Calculations on Ba<sub>3</sub>V<sub>2</sub>O<sub>8</sub> in R-3m with r2SCAN yield a mean net atomic charge of Ba from Bader analysis of 1.64 e, a mean net atomic charge of V from Bader analysis of 2.22 e and a mean net atomic charge of O from Bader analysis of -1.17 e. With r2SCAN+rVV10, we obtain for As<sub>3</sub>SI<sub>7</sub> in Cm a mean net atomic charge of As from Bader analysis of 0.69 e, a mean net atomic charge of S from Bader analysis of -0.58 e and a mean net atomic charge of I from Bader analysis of -0.21 e. Calculations on TlAgF<sub>4</sub> in Cmmm with r2SCAN yield a mean net atomic charge of Tl from Bader analysis of 1.89 e, a mean net atomic charge of Ag from Bader analysis of 0.87 e and a mean net atomic charge of F from Bader analysis of -0.69 e. Calculations on La<sub>3</sub>Ni<sub>2</sub>Rh<sub>6</sub>Pt in R-3m with r2SCAN yield a mean net atomic charge of La from Bader analysis of 1.48 e, a mean net atomic charge of Ni from Bader analysis of -0.06 e, a mean net atomic charge of Rh from Bader analysis of -0.56 e and a mean net atomic charge of Pt from Bader analysis of -0.98 e.